DFT results

According to DFT (r2SCAN), Ba2H2S (space group #164) has a unit cell volume (5 atoms) of 129.7 Å³.

At the DFT (PBEsol) level, AuP2 (space group #14) shows a unit cell volume (Z = 4) of 221.9 Å³.

At the rSCAN level, TaMnNi2 (space group #139) shows a unit cell volume (Z = 2) of 101.0 Å³.

At the PET-OMat-S (machine-learned potential) level, Ti2Ni (space group #140) shows a unit cell volume (12 atoms) of 177.3 Å³.

At the hybrid DFT (HSE06) level, FrNiH (space group #63) shows a unit cell volume (12 atoms) of 294.0 Å³.

At the hybrid DFT (HSE06) level, CaMnOS (space group Cmc21) (remark: not the ground state) shows a unit cell volume of 297.6 Å³, a number of formula units Z of 4 and a volume per atom of 18.60 Å³.

According to Stillinger-Weber (force field), Cd2ZnS2Se (space group P3m1) has a unit cell volume (6 atoms) of 143.0 Å³ and a volume per atom of 23.83 Å³.

At the DFT (PBEsol) level, NbIr2Al6 (space group Fmmm) shows a unit cell volume of 526.9 Å³ and a number of formula units Z of 4.

According to DFT (r2SCAN), In6AlAs2P5 (space group #8) has a unit cell volume of 717.6 Å³ and a number of atoms in the cell of 28.

According to DFT (r2SCAN), CaZnGe (space group #187) has a unit cell volume (Z = 3) of 196.4 Å³.

At the hybrid DFT (HSE06) level, Rb2PBr5 (space group #107) shows a unit cell volume of 591.4 Å³ and a number of formula units Z of 2.

At the rev-vdW-DF2 level, NbVS6 (space group P-1) shows a unit cell volume of 291.5 Å³, a number of formula units Z of 2 and a volume per atom of 18.22 Å³.

At the SevenNet-0 (machine-learned potential) level, BaMg5Ga2 (space group #71) shows a unit cell volume of 409.0 Å³, a number of formula units Z of 2 and a volume per atom of 25.56 Å³.

According to r²SCAN+rVV10, LiY2AgTe4 (space group #4) has a unit cell volume (16 atoms) of 472.3 Å³.

At the hybrid DFT (HSE06) level, aluminum sulfide (space group #44) shows a unit cell volume (10 atoms) of 220.1 Å³.

At the DFT (PBEsol) level, manganese telluride (space group #225) (remark: not the ground state) shows a unit cell volume of 173.6 Å³ and a number of atoms in the cell of 8.